Computed values

Nb3Sb in contact with ZrO2 | r²SCAN (remark: a learned potential made the glass) | vacuum WF of the gate electrode with the dielectric removed: 3.949 eV | work per unit area to separate the interface without relaxation: 1.294 J m-2
largely disordered Zn in contact with HfSiO4, with 7 interfacial O atoms per nm² | r²SCAN (remark: a learned potential made the glass) | vacuum WF of the gate electrode with the dielectric removed: 4.573 eV